Computed values

We ran r2SCAN+rVV10 on hafnium tantalum oxide glass (Hf0.54Ta0.46O2.23) (remark: a learned potential made the glass) and found that its Cahill-Watson-Pohl minimum thermal conductivity at T = 300 K is 0.86 W/mK, its high-temperature amorphous limit of thermal conductivity (Cahill–Pohl) is 0.94 W/mK, its longitudinal sound velocity v_l is 4.44 km s⁻¹ and its S-wave velocity is 2.37 km s⁻¹.
We ran r2SCAN+D3(BJ) on C5H5NO3S (space group No. 14) (at a pressure of 6 GPa) and found that its electron band mass is 1.60 mₑ.
We ran DFT (r2SCAN) on Sc2HfZr2 (space group Cmcm) and found that its cell volume per atom is 23.6 A^3/atom.
When Cr1 Fe1 Mo1 (space group No. 166) is calculated with DFT (r2SCAN), the electronic density of states at the Fermi level N(E_F) is 1.16 per eV per atom.